At the DFT-PBEsol level, Ga3AlP4 [P-4m2] shows a bulk elastic modulus of 85 GPa. At the r2SCAN+rVV10 level, Tl₂WO₂F₄ [C2, No. 5] shows a bulk elastic modulus of 38 GPa.